Task: estimate the PBE result for Pb<sub>2</sub>TiSnO<sub>6</sub> (I4mm).
Answer: unit cell volume 298.1 Å³ and number of formula units Z 2

Task: estimate the rMS-RPBEl result for Bi2TeO6 (Ccce).
Answer: unit cell volume 536.5 Å³ and number of atoms in the cell 36

Task: estimate the vdW-DF result for Ga<sub>2</sub>SiGeTe<sub>2</sub> (Cm).
Answer: unit cell volume (12 atoms) 370.6 Å³

Task: estimate the PBEsol result for V3Ru (Cmcm).
Answer: unit cell volume 206.5 Å³, number of formula units Z 4 and volume per atom 12.91 Å³

Task: estimate the vdW-DF3-opt2 result for ilmenite-type magnesium metastannate (R-3).
Answer: unit cell volume (hexagonal axes, 30 atoms) 343.2 Å³

Q: What does vdW-DF-cx give for lanthanum calcium oxoborate (Cm)?
A: The unit cell volume (Z = 2) is 461.2 Å³.

Q: What does r²SCAN+rVV10 give for Zn<sub>2</sub>InAl<sub>3</sub>Se<sub>8</sub> (P-4)?
A: The unit cell volume (14 atoms) is 342.7 Å³.

Q: What does PET-OMat-S (machine-learned potential) give for Hf2WTiO8 (Imm2)?
A: The unit cell volume is 291.1 Å³ and the number of atoms in the cell is 24.

Q: What does r²SCAN+rVV10 give for BAs (P3m1)?
A: The unit cell volume is 74.17 Å³ and the number of formula units Z is 2.

Q: What does r2SCAN give for PbFe12O19 (P63/mmc)?
A: The unit cell volume (64 atoms) is 684.8 Å³.

Q: What does PET-OMat-S (machine-learned potential) give for Rb2TiWN4 (I-4)?
A: The unit cell volume (16 atoms) is 307.3 Å³.

Task: estimate the r²SCAN+rVV10 result for Na<sub>2</sub>PbZnO<sub>4</sub> (I-4).
Answer: unit cell volume (16 atoms) 225.3 Å³

Q: What does r2SCAN give for LiFe<sub>2</sub>B<sub>2</sub> (I4/mmm)?
A: The unit cell volume (10 atoms) is 96.40 Å³.

Task: estimate the r2SCAN result for RbIn<sub>4</sub>I<sub>5</sub> (I4/m).
Answer: unit cell volume 883.0 Å³ and number of formula units Z 2

Q: What does r²SCAN+U give for Co<sub>2</sub>SbO<sub>5</sub> (P1)?
A: The unit cell volume (Z = 1) is 101.8 Å³.

Q: What does PET-OMAD-S (machine-learned potential) give for Zr<sub>4</sub>WC<sub>5</sub> (R-3m)?
A: The unit cell volume (hexagonal axes, Z = 3) is 362.6 Å³.